Calculated properties

compound & symmetry & case & theory & result \\
\hline
YbTe₃O₈ & P1̄, No. 2 & - & r²SCAN & mean Bader charge (Yb) 2.03 e; mean Bader charge (Te) 2.65 e; mean Bader charge (O) -1.25 e \\
Zn2Ni3O8 & P63mc & - & r2SCAN+U & rms displacement along one axis at 298 K (Zn) 0.073 Å; rms displacement along one axis at 298 K (Ni) 0.056 Å; rms displacement along one axis at 298 K (O) 0.072 Å \\
Pb2CrUO6 & C2/m & - & r2SCAN+U & electron density of states mass 0.36 m_e; effective density of conduction states at 300 K 5.4e+18 per cm³; distance to the next conduction band of its spin 0.64 eV; hole mass 19 m_e; hole density of states mass 11 m_e; effective density of valence states at 300 K 9.7e+20 per cm³ \\
HfZrO₄ (HZO) & Pc, No. 7 & Hᵢ-Oᵢ associate, an ordered alloy & HSE06 & binding energy (positive if they attract) (H_i(+1) + O_i(0) → H_i–O_i(+1)) 0.08 eV; binding energy (positive if they attract) (H_i(+1) + O_i(-2) → H_i–O_i(-1)) 0.76 eV; binding energy (positive if they attract) (H_i(-1) + O_i(-2) → H_i–O_i(-3)) 0.37 eV \\
SrCa₄O₅ & C2/m, No. 12 & - & r²SCAN & bulk modulus 110 GPa \\
NbVMo₄ & P4/mmm, No. 123 & - & r²SCAN & bulk modulus 243 GPa \\
4H-SnS2 & P63mc & electrons & r2SCAN+SOC & Seebeck coefficient at 600 K (doping 1e+18 per cm³) -585 μV/K; Seebeck coefficient at 600 K (doping 1e+19 per cm³) -388 μV/K; Seebeck coefficient at 600 K (doping 1e+20 per cm³) -200 μV/K; Seebeck coefficient at 600 K (doping 1e+21 per cm³) -74 μV/K \\
Cs₃MgMn₂Cl₉ & R3m, No. 160 & - & r2SCAN+U+rVV10 & nearest neighbours (Mg–Cl) 2.49 Å; nearest neighbours (Mn–Cl) 2.51 Å; nearest neighbours (Cs–Cl) 3.61 Å \\